First-principles data

Q: What does r²SCAN give for Ag2InGa in R3m?
A: The C11 is 82.7 GPa, the C12 is 71.9 GPa, the C13 is 57.2 GPa, the C33 is 140 GPa, the C44 is 16.9 GPa and the C14 is 8.4 GPa.

Task: estimate the r²SCAN result for Y3Ni2Si4 in C2/m.
Answer: imaginary part of the interband dielectric function at 3 eV 11 and imaginary part of the interband dielectric function at 5 eV 9.7

Task: estimate the r2SCAN+SOC result for MgCuAs in P4/nmm (remark: The undoped crystal's own electrons and holes change the coefficient by 10 μV/K or more up to 10¹⁹ per cm³ at 300 K, up to 10²⁰ at 600 K and up to 10²⁰ at 900 K, and the second set's often at heavier doping and lower temperature too. Those values hang on the gap, and on giving electrons and holes the same relaxation time. r2SCAN usually makes a gap too narrow. HSE06 gives these bands a gap of 0.16 eV).
Answer: Seebeck coefficient S of the undoped material at room temperature 95 uV/K, Seebeck coefficient S of the undoped material at 600 K 70 uV/K and Seebeck coefficient S of the undoped material at 900 K 50 uV/K

Task: estimate the r²SCAN result for NbCuZn in P21/m.
Answer: Nb-4d N(EF) per eV per Nb atom 0.93, Cu-3d N(EF) per eV per Cu atom 0.11 and Zn-3d N(EF) per eV per Zn atom 0.016

Q: What does r²SCAN give for Gd3AmZr4O14 in R-3m?
A: The 300 K effective density of valence-band states NV is 9.4e+20 per cm³, the splitting between the top valence band and the next same-spin band is 0.12 eV and the energy distance to the opposite-spin VBM is 1.82 eV.

Q: What does AMSET (on r2SCAN's bands) give for Cs3YBi2Se6 in C2/m (light: 520, lifetime: 1, gap: G0W0, bands: semilocal)?
A: The electron mobility (μe) of the cell's absorber is 9.0 cm²/(V s) and the hole mobility in the cell is 6.8 cm²/(V s).

Q: What does r²SCAN give for LiCm2RuO6 in P21/c?
A: The computed smallest direct gap is 1.16 eV.

Task: estimate the HSE result for a beta-FeSO4(100) slab (terminated by half a plane of Fe over 3 O, from the bulk band edges).
Answer: CBM depth below vacuum 2.13 eV